Simulation summary

Calculations on monoclinic La2ZnFeO6 in C2/m with DFT (r2SCAN) yield a magnetic moment of 0.00 μB per formula unit.
Calculations on monoclinic Li3FeCr3O8 in C2/m with r2SCAN+U (remark: the magnetic order is undecided) yield a magnetic moment of 0.00 μB per formula unit.
Calculations on tetragonal Sc2MnFeIr2Al2 in P-4m2 with hybrid DFT (HSE06) (remark: another spin order may be lower) yield a magnetic moment of 3.45 μB per formula unit.
With r2SCAN+rVV10, we obtain for TlPb2O2I in P21/m a magnetic moment of 0.00 μB per formula unit.
With DFT (r2SCAN), we obtain for tetragonal NiPtAl2 in P4/mmm a magnetic moment of 0.00 μB per formula unit.
Calculations on NdCu3Ga4O12 in Im-3 with r2SCAN+U (remark: 4f moments left out) yield a magnetic moment of 0.00 μB per formula unit.
Calculations on MnFe2Pt in P3m1 with WC (remark: another spin order may be lower) yield a magnetic moment of 1.93 μB per formula unit.
With DFT (PBE), we obtain for cubic LaAg2Sn in Fm-3m a magnetic moment of 0.00 μB per formula unit.
With r2SCAN+rVV10, we obtain for CrO(OH) in Pca21 a magnetic moment of 0.00 μB per formula unit.
With vdW-DF-cx, we obtain for monoclinic CoPS3 in C2/m a magnetic moment of 0.00 μB per formula unit.
Calculations on monoclinic Co2P2O7 in C2/m with r2SCANh (remark: other calculations of this phase find no net moment) yield a magnetic moment of 6.00 μB per formula unit.
With PBE+U, we obtain for Lu2Y3V2O12 in C2/m (remark: another spin order may be lower) a magnetic moment of 1.01 μB per formula unit.